First-principles data

Q: What does DFT-r2SCAN give for tetragonal Ba3 Ni1 S5 [I4/mcm]?
A: The volume of the conventional unit cell (36 atoms) is 959.8 Å³.

Task: estimate the DFT-r2SCAN result for trigonal Co2 H1 Na1 O4 [P-3m1].
Answer: cell volume (16 atoms) 134.7 Å³

Task: estimate the SevenNet-0 (machine-learned potential) result for CsCl-type AlRu.
Answer: unit cell volume (Z = 1) 27.19 Å³ and volume per atom 13.60 Å³

Task: estimate the DFT-r2SCAN result for cubic Be1 Co2 Nb1 [Fm-3m].
Answer: volume of the conventional unit cell 190.2 Å³ and number of atoms in the cell 16